## BiFeO(AsO₄) (P-1, no. 2)
r2SCAN+U results
Curie-Weiss temperature θCW: -13 K

## K₃Co₂PaO₆ (C2/m, no. 12)
r2SCAN+U results
Curie-Weiss temperature θCW: 24 K

## ScTi₂Te₄ (C2/m, no. 12)
r2SCAN meta-GGA results
Curie-Weiss temperature θCW: 288 K

## Na₂Mn₂O₃ (P4₃2₁2, no. 96)
r2SCAN meta-GGA results
Curie-Weiss temperature θCW: -826 K